First-principles data

With r²SCAN and r²SCAN+rVV10, we obtain for CaP₄Sr₂ in #43 (remark: signs depend on the cell's orientation) a r51 of 1.72 pm/V, a r13 of 1.21 pm/V, a r23 of -0.97 pm/V, a r42 of 0.92 pm/V and a r33 of 0.60 pm/V. Calculations on BaB2O4 in R3c with r²SCAN (remark: signs depend on the cell's orientation) yield a r22 of 2.93 pm/V, a r51 of -0.39 pm/V, a r13 of 0.05 pm/V and a r33 of -0.02 pm/V. Calculations on Ag₂CdS₂Se₂Si in #5 with r²SCAN (remark: signs depend on the cell's orientation) yield a r43 of 2.28 pm/V, a r32 of 2.22 pm/V, a r52 of 2.08 pm/V, a r63 of 1.83 pm/V, a r12 of -1.65 pm/V and a r41 of 1.36 pm/V. Calculations on KBBF in #155 with r²SCAN (remark: signs depend on the cell's orientation) yield a r11 of 0.50 pm/V and a r41 of -0.13 pm/V.